{"formula": "V5B2Si", "sg": "I4/mcm, No. 140", "xc": "PET-OMat-S (machine-learned potential)", "unit cell volume [Å³]": 359.8, "number of atoms in the cell": 32}
{"formula": "scheelite-type thallous perrhenate", "xc": "DFT (PBE)", "unit cell volume [Å³]": 476.9, "number of atoms in the cell": 24}
{"formula": "dicopper selenide", "sg": "R-3m, No. 166", "xc": "r²SCAN+rVV10", "conventional cell volume (hexagonal axes, Z = 6) [Å³]": 295.9}
{"formula": "CdI2-type hafnium(IV) sulfide", "xc": "rev-vdW-DF2", "unit cell volume [Å³]": 66.68, "number of formula units Z": 1, "volume per atom [Å³]": 22.23}
{"formula": "magnesium zinc sulfide (Mg3ZnS4)", "sg": "Pm-3m, No. 221", "xc": "PET-OMat-S (machine-learned potential)", "unit cell volume (8 atoms) [Å³]": 140.7}
{"formula": "FeCmO3", "sg": "Pnma, No. 62", "xc": "r²SCAN+U", "unit cell volume [Å³]": 236.8, "number of atoms in the cell": 20}
{"formula": "Ba-La-Ir compound BaLa5Ir3", "sg": "C2/m, No. 12", "xc": "r2SCAN meta-GGA", "unit cell volume (36 atoms) [Å³]": 1287}
{"formula": "calcium iron tantalum oxide (Ca2FeTaO6)", "sg": "Fm-3m, No. 225", "xc": "r²SCAN+U", "volume of the unit cell (Z = 4) [Å³]": 485.6}
{"formula": "In2Ag3Ge2", "sg": "C2/m", "xc": "DFT (PBE)", "cell volume (14 atoms) [Å³]": 286.2}
{"formula": "dilithium acetylide", "sg": "Immm, No. 71", "xc": "r²SCAN+rVV10", "unit cell volume [Å³]": 92.24, "number of atoms in the cell": 8, "volume per atom [Å³]": 11.53}
{"formula": "yttrium gallium aluminum nitride (Y2GaAlN4)", "sg": "P2/m, No. 10", "xc": "DFT-LDA", "unit cell volume (8 atoms) [Å³]": 90.34}
{"formula": "cesium lithium iron fluoride (CsLi2FeF6)", "sg": "Immm, No. 71", "xc": "r2SCAN meta-GGA", "conventional cell volume (20 atoms) [Å³]": 289.6}
{"formula": "silver copper selenide", "sg": "P4/nmm, No. 129", "xc": "r²SCAN+rVV10", "unit-cell volume [Å³]": 103.4, "number of atoms in the cell": 6, "volume per atom [Å³]": 17.23}
{"formula": "MnP-type nickel monosilicide", "sg": "Pnma, No. 62", "xc": "DFT-LDA", "cell volume (Z = 4) [Å³]": 91.70, "volume per atom [Å³]": 11.46}
{"formula": "Hf-Au-Al compound HfAu2Al", "sg": "Fm-3m, No. 225", "xc": "DFT (PBEsol)", "cell volume V (16 atoms) [Å³]": 278.7}
{"formula": "strontium calcium cadmium fluoride (SrCaCdF6)", "sg": "P-31c, No. 163", "xc": "r2SCAN meta-GGA", "unit-cell volume [Å³]": 301.3, "number of atoms in the cell": 18}
{"formula": "silver palladium hydride (AgPdH3)", "sg": "P63/mmc, No. 194", "xc": "HSE06 hybrid DFT", "cell volume (10 atoms) [Å³]": 99.51}
{"formula": "Sc4YN5", "sg": "I4/mmm", "xc": "DFT (PBEsol)", "unit cell volume [Å³]": 237.5, "number of atoms in the cell": 20}
{"formula": "Cd-Ga compound CdGa2", "sg": "I41/amd, No. 141", "xc": "HISS", "unit-cell volume (Z = 4) [Å³]": 243.9}
{"formula": "cesium beryllium molybdenum oxide (Cs2BeMoO4)", "sg": "F-43m, No. 216", "xc": "r2SCAN meta-GGA", "unit cell volume [Å³]": 556.5, "number of formula units Z": 4}
{"formula": "rubidium titanium platinum bromide (Rb4TiPtBr12)", "sg": "P-3m1, No. 164", "xc": "CHGNet 0.3.0+D3(BJ) (machine-learned potential)", "unit cell volume [Å³]": 550.3, "number of atoms in the cell": 18}
{"formula": "niobium titanium molybdenum sulfide (NbTi2MoS8)", "sg": "P-6m2, No. 187", "xc": "DFT-LDA", "conventional cell volume (Z = 1) [Å³]": 210.8}
{"formula": "lithium ytterbium sulfide", "sg": "R-3m, No. 166", "xc": "DFT (PBEsol)", "unit cell volume (hexagonal axes, Z = 3) [Å³]": 226.1, "volume per atom [Å³]": 18.84}
{"formula": "chalcopyrite-type LiPN2", "xc": "PET-MAD-S 1.6 (machine-learned potential)", "cell volume V (16 atoms) [Å³]": 148.4}
{"formula": "CaSrCrSnO6", "sg": "F-43m, No. 216", "xc": "MACE-MPA-0 (machine-learned potential)", "conventional cell volume (Z = 4) [Å³]": 501.5, "volume per atom [Å³]": 12.54}
{"formula": "zirconium tungsten carbide (ZrWC2)", "sg": "P-6m2, No. 187", "xc": "PW91", "unit cell volume [Å³]": 45.99, "number of atoms in the cell": 4}
{"formula": "Mg-Ir-Cu compound Mg3IrCu2", "sg": "P-3m1, No. 164", "xc": "r2SCAN meta-GGA", "unit-cell volume [Å³]": 179.4, "number of atoms in the cell": 12}
{"formula": "titanium tungsten nitride (Ti3WN6)", "sg": "Cmc21, No. 36", "xc": "PET-OMAD-S (machine-learned potential)", "unit cell volume (Z = 4) [Å³]": 416.9}
{"formula": "yttrium scandium platinum silicide (YScPt4Si2)", "sg": "Amm2, No. 38", "xc": "r2SCAN meta-GGA", "unit cell volume (Z = 2) [Å³]": 265.6, "volume per atom [Å³]": 16.60}
{"formula": "sodium lithium sulfide (NaLiS)", "sg": "P4/nmm, No. 129", "xc": "PET-OMAD-S (machine-learned potential)", "conventional cell volume [Å³]": 103.5, "number of formula units Z": 2}
{"formula": "PtAsBr", "sg": "P3m1, No. 156", "xc": "PBE+D3(BJ)", "volume of the unit cell (Z = 1) [Å³]": 65.72}
{"formula": "rocksalt zirconium(III) nitride", "sg": "Fm-3m, No. 225", "xc": "r2SCAN meta-GGA", "cell volume V (8 atoms) [Å³]": 96.59}